DFT results

## ordered SrPt2Ge1.5Si0.5 (space group P-4m2, no. 115)
r2SCAN results
unit cell volume (10 atoms): 193.6 Å³